First-principles data

When F1 O1 P1 (No. 4) is calculated with r2SCAN+rVV10, the mean electron effective mass is 1.70 electron masses.
When LaAlTe3 (C2/m) is calculated with r2SCAN+rVV10, the mean electron effective mass is 0.68 electron masses.
When C15H15ClN2O3 (No. 2) is calculated with r2SCAN+rVV10, the mean electron effective mass is 4.60 electron masses.
When Ge1 O4 Sn2 Zn1 (No. 6) is calculated with SCAN+rVV10, the mean electron effective mass is 0.34 electron masses.